Calculated properties

KNa3Ga4Te8 in P21, (11-1) surface, against: water; band alignment in G0W0 (on r2SCAN's bands) (remark: from the mean of two faces 1.2 eV apart; about 0.3 eV more on a face of like energy); OER overpotential χ(O₂) supplied by the G₀W₀ valence band edge at pH 7: 0.86 eV